Computed values

revTPSS predicts that zinc-blende mercuric selenide has a longitudinal speed of sound of 2.84 km/s, a transverse speed of sound of 1.29 km/s and a Debye temperature of 137 K. Experiment gives HgSe (F-43m) a Debye temperature of 151 K.